DFT results

BaMn2Ti2O7 (Imm2)
functional: r2SCAN+U
oxygen 2p occupation number per atom: 5.1
mean energy of the filled oxygen 2p states measured from the valence band edge: -3.59 eV

La3SnO (C2/m)
functional: r2SCAN+rVV10
average Bader charge of La: 1.14 e
average Bader charge of Sn: -1.97 e
average Bader charge of O: -1.44 e

C8H5Mn2NO8 (P-1)
functional: r2SCAN+rVV10
formation energy from the elements: -0.89 eV/atom

Eu2YbTaO6 (C2/m)
functional: HSE
calculated E_g^dir: 1.37 eV

P63/mmc Ti(0001) on Cm ScAl3N4(010) [wurtzite (11-20)]
functional: r2SCAN+rVV10
remark: this method failed a lab check: work of separation
separation work: 3.06 J m⁻²

ordered Sc0.125Ga0.875N (Cm), Mg_Sc defect, in the growth that favours it most
functional: r2SCAN with HSE06 band edges
remark: further charges may be stable
formation energy (charge -1, Fermi level at VBM): 1.54 eV

LaPd3P (Aea2)
functional: r²SCAN
calculated E_gap: 0.00 eV

Tl2GaCrF6 (Pmmn)
functional: r2SCAN+U
minimum Cr–F interatomic distance: 1.89 Å
minimum Ga–F interatomic distance: 2.07 Å
minimum Tl–F interatomic distance: 2.66 Å